Computed values

r2SCAN gives monoclinic Cu₄ZrTi₂O₈ (P2/m) an average voltage vs. Li down to 0.05 V of 1.01 V, a lithium storage capacity with a lower cutoff voltage of 0.05 V of 673 mAh/g and a relative volume change upon reaction with lithium down to 0.05 V of 46 %.